{"formula": "chalcopyrite AgAlS2", "sg": "I-42d", "case": "at 3 GPa", "xc": "HSE06", "ΔV/V [%]": -4.062}
{"formula": "Ge3Si2C", "sg": "I-4m2", "case": "at 5 GPa", "xc": "r2SCAN", "ΔV/V [%]": -4.379}
{"formula": "rhombohedral ScAgSeTe", "sg": "#166", "case": "P = 1.5 GPa", "xc": "r2SCAN", "ΔV/V [%]": -2.291}
{"formula": "In2Ga2S3Se", "sg": "P3m1", "case": "at 1.5 GPa", "xc": "HSE06+D3", "ΔV/V [%]": -5.086}
{"formula": "trigonal TiMoReS6", "sg": "#156", "case": "P = 1 GPa", "xc": "r²SCAN+rVV10", "ΔV/V [%]": -2.165}
{"formula": "NbMo2Se2Te4", "sg": "P3m1", "case": "at 1.5 GPa", "xc": "r²SCAN+rVV10", "ΔV/V [%]": -3.802}
{"formula": "PdZrF6", "sg": "R-3", "case": "at 1.5 GPa", "xc": "r2SCAN", "ΔV/V [%]": -7.164}
{"formula": "Rh2Co3", "sg": "I4/mmm", "case": "at 6 GPa", "xc": "PBEsol", "ΔV/V [%]": -2.302}